- orthorhombic ditantalum pentoxide [#59], substitutional indium on the tantalum site (InTa), 12.5% In substitution: DFT-HSE06 (remark: doubtful: the moment doesn't fit the electron count, so bands are partly filled on this k-mesh) calculated largest E_g near the Fermi energy 3.038 eV, calculated occupied-unoccupied gap 0.000 eV, net spin magnetisation per cell 0.500 μ_B, largest on-site spin moment 0.130 μ_B [experiment: undoped Ta2O5 (phase not stated): band gap 4.2 eV (300 K)]